DFT results

When tetragonal ordered Mg0.5Hg0.25Zn0.25O (P4/mmm, #123) is calculated with r2SCAN meta-GGA, the cell volume V (8 atoms) is 89.66 Å³. When rhombohedral BiZnF6 (R-3, #148) is calculated with DFT (PBEsol), the cell volume V (hexagonal axes) is 388.0 Å³ and the number of formula units Z is 3. When Ba3CrO5 (P4/ncc) is calculated with r2SCAN+U, the cell volume V is 626.4 Å³, the number of atoms in the cell is 36 and the volume per atom is 17.40 Å³. When AgCu3V4O12 (Im-3) is calculated with r2SCAN meta-GGA, the cell volume V is 381.2 Å³ and the number of formula units Z is 2. When orthorhombic Cu3Mg5Sc (C222, #21) is calculated with r2SCAN meta-GGA, the cell volume V (Z = 4) is 652.3 Å³ and the volume per atom is 18.12 Å³. When tetragonal GaTlSeTe (P4/mbm, #127) is calculated with DFT (PBE), the cell volume V is 479.5 Å³ and the number of atoms in the cell is 16. When rhombohedral NiIr4Si2 (R-3m, #166) is calculated with r2SCAN meta-GGA, the cell volume V (hexagonal axes, 21 atoms) is 284.3 Å³. When monoclinic NbOBrI2 (C2/m, #12) is calculated with r2SCAN+D3(BJ), the cell volume V (Z = 4) is 588.0 Å³. When monoclinic InRb2CsF6 (Pc, #7) is calculated with r2SCAN meta-GGA, the cell volume V is 411.4 Å³ and the number of atoms in the cell is 20. We ran DFT-LDA on A15 RhV3 and found that its cell volume V (Z = 2) is 102.6 Å³. We ran HSE06+D3 on KMgAs (P4/nmm) and found that its cell volume V (6 atoms) is 149.5 Å³ and its volume per atom is 24.91 Å³. When Ga5AlSb6 (Cm) is calculated with DFT (PBEsol), the cell volume V is 688.4 Å³ and the number of atoms in the cell is 24.